First-principles data

Task: estimate the DFT (PBEsol) result for tetragonal Hf3Ge2 [P4/mbm, no. 127].
Answer: unit cell volume 184.0 Å³ and number of atoms in the cell 10

Q: What does MACE-MPA-0 (machine-learned potential) give for rhombohedral Li4CdP2 [R-3m, no. 166]?
A: The volume of the conventional unit cell (hexagonal axes) is 403.1 Å³, the number of formula units Z is 3 and the volume per atom is 19.20 Å³.